Simulation summary

GaZrPt2 (P6_3/mmc)
functional: DFT-PBE
volume of the conventional unit cell (Z = 2): 140.6 Å³

vacancy-ordered double perovskite SnCs2I6
functional: DFT (r2SCAN)
unit cell volume: 1660 Å³
number of atoms in the cell: 36

Ba2ZrTiO6 (P4/mmm)
functional: PBE+U
unit-cell volume: 142.5 Å³
number of formula units Z: 1

NiCa3Sr (P-1)
functional: DFT (r2SCAN)
volume of the unit cell: 363.3 Å³
number of atoms in the cell: 10